Mo3WSe8 [P-6m2]
functional: r²SCAN+rVV10
highest phonon frequency: 355 cm-1
mean phonon frequency: 201 cm-1
Debye temperature of the mean phonon frequency: 385 K
widest phonon gap: 0 cm-1
zero point energy: 37.3 meV/atom
isochoric specific heat at 298 K: 0.249 J/(g K)

BaNbVO6 [P3]
functional: r2SCAN meta-GGA
highest phonon frequency: 836 cm-1
highest longitudinal phonon frequency at gamma: 836 cm-1
mean phonon frequency: 364 cm-1
Debye temperature of the mean phonon frequency: 699 K
widest phonon gap: 21 cm-1
zero point energy: 67.8 meV/atom

rhombohedral bismuth selenide
functional: r²SCAN+rVV10
highest phonon frequency: 183 cm-1
mean phonon frequency: 103 cm-1
Debye temperature of the mean phonon frequency: 198 K
widest phonon gap: 0 cm-1
zero point energy: 19.2 meV/atom
isochoric specific heat at 298 K: 0.186 J/(g K)
lab value: Debye temperature = 182 K (0 K)

RuAgTeO6 [P-31c]
functional: r2SCAN meta-GGA
remark: may be too low, without LO-TO splitting
highest phonon frequency: 660 cm-1

CsCuNpS3 [Cmcm]
functional: r²SCAN+rVV10
highest phonon frequency: 336 cm-1
mean phonon frequency: 168 cm-1
Debye temperature of the mean phonon frequency: 322 K
widest phonon gap: 65 cm-1
zero point energy: 31.2 meV/atom
isochoric specific heat at 298 K: 0.264 J/(g K)

Bi2MgTiO6 [P1]
functional: r2SCAN meta-GGA
highest phonon frequency: 799 cm-1
highest longitudinal phonon frequency at gamma: 799 cm-1
mean phonon frequency: 329 cm-1
Debye temperature of the mean phonon frequency: 632 K
widest phonon gap: 0 cm-1
zero point energy: 61.2 meV/atom

PbPdDy [P-62m]
functional: r2SCAN meta-GGA
highest phonon frequency: 163 cm-1
mean phonon frequency: 94 cm-1
Debye temperature of the mean phonon frequency: 181 K
widest phonon gap: 0 cm-1
zero point energy: 17.5 meV/atom
isochoric specific heat at 298 K: 0.154 J/(g K)

BaY2PtO5 [P4/mbm]
functional: r2SCAN meta-GGA
highest phonon frequency: 739 cm-1
mean phonon frequency: 285 cm-1
Debye temperature of the mean phonon frequency: 547 K
widest phonon gap: 120 cm-1
zero point energy: 53.0 meV/atom
isochoric specific heat at 298 K: 0.316 J/(g K)

Mg2BiYO6 [R3]
functional: r2SCAN meta-GGA
highest phonon frequency: 652 cm-1
highest longitudinal phonon frequency at gamma: 652 cm-1
mean phonon frequency: 350 cm-1
Debye temperature of the mean phonon frequency: 671 K
widest phonon gap: 42 cm-1
zero point energy: 65.0 meV/atom

CdHgTe2 [R3m]
functional: r²SCAN+rVV10
remark: may be too low, without LO-TO splitting
highest phonon frequency: 156 cm-1

Rb3AuGe4 [Pmmn]
functional: r2SCAN meta-GGA
highest phonon frequency: 264 cm-1
mean phonon frequency: 103 cm-1
Debye temperature of the mean phonon frequency: 198 K
widest phonon gap: 56 cm-1
zero point energy: 19.2 meV/atom
isochoric specific heat at 298 K: 0.261 J/(g K)

La2SrO4 [Fd-3m]
functional: r2SCAN meta-GGA
highest phonon frequency: 502 cm-1
highest longitudinal phonon frequency at gamma: 502 cm-1
mean phonon frequency: 240 cm-1
Debye temperature of the mean phonon frequency: 460 K
widest phonon gap: 55 cm-1
zero point energy: 44.6 meV/atom

NbNaKOF5 [P4/nmm]
functional: r2SCAN meta-GGA
highest phonon frequency: 1012 cm-1
highest longitudinal phonon frequency at gamma: 1012 cm-1
mean phonon frequency: 264 cm-1
Debye temperature of the mean phonon frequency: 506 K
widest phonon gap: 344 cm-1
zero point energy: 49.0 meV/atom

MoSeS (molybdenum sulfide selenide) [P-3m1]
functional: r²SCAN+rVV10
highest phonon frequency: 445 cm-1
mean phonon frequency: 249 cm-1
Debye temperature of the mean phonon frequency: 477 K
widest phonon gap: 41 cm-1
zero point energy: 46.2 meV/atom
isochoric specific heat at 298 K: 0.317 J/(g K)

CdBa2Br6 [P21/c]
functional: r²SCAN+rVV10
highest phonon frequency: 184 cm-1
highest longitudinal phonon frequency at gamma: 184 cm-1
mean phonon frequency: 92 cm-1
Debye temperature of the mean phonon frequency: 177 K
widest phonon gap: 0 cm-1
zero point energy: 17.2 meV/atom

BeLa3SbS7 [P63]
functional: r2SCAN meta-GGA
highest phonon frequency: 478 cm-1
highest longitudinal phonon frequency at gamma: 475 cm-1
mean phonon frequency: 194 cm-1
Debye temperature of the mean phonon frequency: 371 K
widest phonon gap: 115 cm-1
zero point energy: 36.0 meV/atom